r2SCAN+rVV10 gives CrNbTe5 (space group P21/m) a cell volume per atom of 27.6 Å³ per atom.

r²SCAN predicts that CeYN2 (space group R-3m, rhombohedral) has a formation energy from the elements of -1.81 eV atom⁻¹.